Formula, Space group, Case, Theory, Remark, Result
Ag2Ti4O9, C2/m, "antisite Ag on the Ti sublattice, Wyckoff position 4i (0.3, 0, 0.61)", hybrid DFT (HSE06), -, (2-/3-) defect level above the top of the valence band 0.83 eV; (2-/3-) defect level below the bottom of the conduction band 2.34 eV
GaAlF6, R-3, interstitial Ga, r²SCAN with HSE06 band edges, further charges may be stable, (3+/+) defect level above the top of the valence band 4.98 eV; (3+/+) defect level below the bottom of the conduction band 3.95 eV
Na2B12I12, P-1, "I vacancy, site 2i at 0.33 0.49 0.24", r²SCAN+rVV10 with HSE06 band edges, -, (+/0) defect level above the top of the valence band 0.34 eV; (+/0) defect level below the bottom of the conduction band 2.36 eV; (0/-) defect level above the top of the valence band 2.68 eV; (0/-) defect level below the bottom of the conduction band 0.02 eV
bixbyite Sc2O3, -, N atom occupying an O lattice site complexed with a Si atom occupying a Sc lattice site, DFT (r2SCAN), -, (5+/4+) defect level above the top of the valence band -0.03 eV; (4+/3+) defect level above the top of the valence band 0.54 eV; (3+/2+) defect level above the top of the valence band 1.09 eV; (2+/+) defect level above the top of the valence band 1.03 eV; (+/0) defect level above the top of the valence band 1.42 eV; (0/2-) defect level above the top of the valence band 4.43 eV
alpha-quartz SiO2, -, C atom occupying an O lattice site complexed with a Ga atom occupying a Si lattice site, hybrid DFT (HSE06), C_O–Ga_Si(+3) can rearrange into a lower defect; C_O–Ga_Si(+3) may not be converged; C_O–Ga_Si(+1) has rearranged away from the named sites; C_O–Ga_Si can rearrange into a lower defect; the host may rearrange around C_O–Ga_Si(+3), (3+/+) defect level above the top of the valence band 1.65 eV; (3+/+) defect level below the bottom of the conduction band 6.13 eV
KCdSb, P4/nmm, antisite Cd on the Sb sublattice, r²SCAN+rVV10 with HSE06 band edges, -, (+/0) defect level above the top of the valence band 0.36 eV; (+/0) defect level below the bottom of the conduction band 0.01 eV
CaP2O6, Cc, interstitial H, r²SCAN with HSE06 band edges, -, (+/-) defect level above the top of the valence band 4.47 eV; (+/-) defect level below the bottom of the conduction band 3.22 eV
HgCdTe2, P-4m2, Li atom occupying a Hg lattice site, r²SCAN+rVV10 with HSE06 band edges, -, (0/-) defect level above the top of the valence band 0.02 eV; (0/-) defect level below the bottom of the conduction band 0.70 eV
Au3ScO6, P-1, antisite Au on the Sc sublattice, hybrid DFT (HSE06), -, (+/0) defect level above the top of the valence band 0.71 eV; (+/0) defect level below the bottom of the conduction band 1.82 eV; (0/-) defect level above the top of the valence band 1.63 eV; (0/-) defect level below the bottom of the conduction band 0.91 eV; (-/2-) defect level above the top of the valence band 2.12 eV; (-/2-) defect level below the bottom of the conduction band 0.42 eV
monoclinic HfO2, P21/c, Sc on Hf's site next to interstitial Cu, PBE0, -, (2+/+) defect level above the top of the valence band 1.25 eV; (+/0) defect level above the top of the valence band 3.18 eV; (0/2-) defect level above the top of the valence band 5.44 eV
Ag2CdSnSe2S2, Fmm2, Sr atom occupying an Ag lattice site, hybrid DFT (HSE06), -, (+/0) defect level above the top of the valence band 0.89 eV; (+/0) defect level below the bottom of the conduction band 0.01 eV
β-Ga2O3, C2/m, F atom occupying an O lattice site complexed with the O vacancy, DFT (r2SCAN), -, (3+/+) defect level above the top of the valence band 1.31 eV
M-YNbO4, -, Fe atom occupying a Nb lattice site, r²SCAN with HSE06 band edges, -, (2-/3-) defect level above the top of the valence band 4.71 eV
GeSiS4, I-4, Sb atom occupying a Ge lattice site, r²SCAN with HSE06 band edges, -, (+/0) defect level above the top of the valence band 1.82 eV; (+/0) defect level below the bottom of the conduction band 1.76 eV; (0/-) defect level above the top of the valence band 2.15 eV; (0/-) defect level below the bottom of the conduction band 1.43 eV
SrGeTeO6, P312, Cr on Te's site, r²SCAN with HSE06 band edges, further charges may be stable, (-/2-) defect level above the top of the valence band 3.98 eV; (-/2-) defect level below the bottom of the conduction band 1.14 eV
rutile SnO2, -, N atom occupying an O lattice site complexed with interstitial H, PBE0, -, (2+/+) defect level above the top of the valence band 0.88 eV; (+/0) defect level above the top of the valence band 1.01 eV